First-principles data

| Crystal | Symmetry | Method | Result |
|---|---|---|---|
| Na2HgI4 | I-42m | r2SCAN+rVV10 | magnetic moment 0.00 μB per formula unit |
| Co2InSc | Fm-3m | r²SCAN | magnetic moment per formula unit 0.00 μB |